First-principles data

When La2MnO2Se2 (space group Cmc21) is calculated with r²SCAN, the formation energy is -2.70 eV/atom. We ran r²SCAN on ZnLa3SrLiSb2O12 (space group P2_1, monoclinic) and found that its formation energy is -2.71 eV/atom. We ran r²SCAN on Ga5PAsSb3 (space group R3m, rhombohedral) and found that its formation energy is -0.27 eV/atom. We ran GGA-PBEsol on HgSn2Pb3Te6 (space group C2/m, monoclinic) and found that its formation energy is -0.28 eV/atom.